Simulation summary

r²SCAN run on Ga2Te5 in I4/m, No. 87, sheared by +2.4% between the [001] and [110] axes finished: lowest Γ-point phonon frequency excluding acoustic modes (imaginary reported as negative) = 65.82 1/cm, average ε∞ = 12.09, isotropically averaged refractive index n(λ → ∞) = 3.477
PBEsol run on SnGe5Si2 in P3m1, No. 156 (remark: metallic, and in good metals electrons carry most of the heat; the lattice part leaves out scattering by electrons, so may be too high) finished: lowest Γ-point phonon frequency excluding acoustic modes (imaginary reported as negative) = 41.10 1/cm, isotropic average of the lattice thermal conductivity tensor at 300 K = 20.45 W/(m K), lattice contribution to the thermal conductivity normal to the c axis at 300 K = 24.41 W/(m K), lattice contribution to the c-axis thermal conductivity at 300 K = 12.52 W/(m K), isotopically pure lattice thermal conductivity κ_pure at 300 K, averaged over x, y and z = 22.32 W/(m K)
PBEsol run on Zr5Sn in Cmmm finished: lowest Γ-point phonon frequency excluding acoustic modes (imaginary reported as negative) = 93.59 1/cm
PBEsol run on CuSnBi in P63mc, No. 186, at p = 2 GPa finished: lowest Γ-point phonon frequency excluding acoustic modes (imaginary reported as negative) = 40.03 1/cm
PET-OMat-S (machine-learned potential) run on Y2PdGe in Amm2, No. 38 finished: lowest Γ-point phonon frequency excluding acoustic modes (imaginary reported as negative) = 91.15 1/cm
rVV10 run on HfTi2Te6 in P-31m, No. 162, (0001) in-plane biaxial strain of -3%, no out-of-plane cell relaxation finished: lowest Γ-point phonon frequency excluding acoustic modes (imaginary reported as negative) = 71.89 1/cm
PBEsol run on Na3As-type Na3Sb, at p = 8 GPa finished: lowest Γ-point phonon frequency excluding acoustic modes (imaginary reported as negative) = -26.19 1/cm
PBEsol run on GaAl5As6 in C222, No. 21 finished: lowest Γ-point phonon frequency excluding acoustic modes (imaginary reported as negative) = 79.27 1/cm, isotropic average of the lattice thermal conductivity tensor at 300 K = 38.97 W/(m K), isotopically pure lattice thermal conductivity κ_pure at 300 K, averaged over x, y and z = 39.23 W/(m K)